Crystal; Space group; Functional; Remark; Result
Sn3Ge4Te7; No. 12; GGA-PBE; -; unit cell volume (Z = 2) 822.0 Å³
La2MoO6; P-3c1; SCAN; -; unit cell volume (18 atoms) 223.9 Å³
V2Cu2C; R-3m; GGA-PBEsol; -; "unit cell volume (hexagonal axes) 169.7 Å³; number of formula units Z 3"
TaNiAl2; No. 119; optB86b-vdW; -; "cell volume V 116.9 Å³; number of atoms in the cell 8"
Ta5Pd; No. 65; PET-OMAD-S (machine-learned potential); -; "conventional cell volume 205.1 Å³; number of atoms in the cell 12"
ordered AlP0.625Sb0.375; No. 6; HSE06; -; "volume of the unit cell 375.3 Å³; number of atoms in the cell 16"
Ti2WAl2C4; No. 194; r²SCAN; -; unit-cell volume (Z = 2) 194.9 Å³
MnRhP4; No. 10; CHGNet 0.3.0 (machine-learned potential); -; "unit-cell volume 83.14 Å³; number of atoms in the cell 6"
LaZrNi4Ga2; No. 187; HSE06; -; volume of the conventional unit cell (8 atoms) 128.7 Å³
TiSiSe; P4/nmm; GGA-PBEsol; -; "unit-cell volume 94.50 Å³; number of formula units Z 2; volume per atom 15.75 Å³"
SnSi5C6; No. 25; HSE06; -; "cell volume (12 atoms) 132.8 Å³; volume per atom 11.06 Å³"
K2YO6Cl; Fm-3m; MACE-MPA-0 (machine-learned potential); -; unit cell volume (Z = 4) 525.7 Å³
Sn3S2I2; C2/m; r2SCAN+rVV10; -; conventional cell volume (14 atoms) 441.1 Å³
Ca2AuO2Br; R-3m; r²SCAN; -; "unit cell volume (hexagonal axes) 357.0 Å³; number of atoms in the cell 18"
LaPd2Pt2Ag; Imm2; r²SCAN; -; "unit cell volume 221.5 Å³; number of formula units Z 2; volume per atom 18.46 Å³"
C7H4N2O2S2; No. 14; r2SCAN+rVV10; -; unit-cell volume (Z = 4) 789.5 Å³
2H-GdI2; -; r2SCAN+rVV10; -; "unit cell volume 218.9 Å³; number of formula units Z 2"
InAu2AsS4; No. 1; r²SCAN; -; cell volume V (8 atoms) 210.1 Å³
BAlN2; No. 156; GGA-PBE; -; "volume of the unit cell (4 atoms) 33.39 Å³; volume per atom 8.348 Å³"
CrO(PO4); Pnma; r²SCAN; -; unit cell volume (28 atoms) 335.4 Å³
TaPbSe2; No. 187; PET-MAD-S 1.6 (machine-learned potential); -; "cell volume V 99.17 Å³; number of atoms in the cell 4"
CoRu; No. 156; GGA-PBE; doubtful; "unit cell volume 75.26 Å³; number of atoms in the cell 6"
ZrNbO4F; P2221; r2SCANh; -; "unit-cell volume (Z = 2) 185.2 Å³; volume per atom 13.23 Å³"
CuInSe2; No. 121; PET-MAD-S 1.6 (machine-learned potential); -; "cell volume V (Z = 4) 422.2 Å³; volume per atom 26.39 Å³"
LaHfNbO6; Imm2; r²SCAN; -; unit cell volume (18 atoms) 212.4 Å³
ThGeTe; No. 129; GGA-PBE; -; "unit-cell volume 165.1 Å³; number of atoms in the cell 6"
Hf2MnB2; No. 127; GGA-PBEsol; -; "volume of the conventional unit cell 120.5 Å³; number of atoms in the cell 10"
Mg2ZrS3O; Cm; r²SCAN; -; cell volume (14 atoms) 298.4 Å³
HfZrWN3; No. 5; SevenNet-0 (machine-learned potential); -; "volume of the conventional unit cell 136.8 Å³; number of atoms in the cell 12"
ordered InTe0.5Se0.5; No. 160; PBE+D3(BJ); -; "unit cell volume (hexagonal axes) 385.4 Å³; number of atoms in the cell 12"
Mg2LaZn2; No. 139; r2SCAN+SOC; -; unit cell volume (10 atoms) 229.6 Å³
BaRhSn; No. 194; r²SCAN; -; "volume of the unit cell 178.6 Å³; number of formula units Z 2"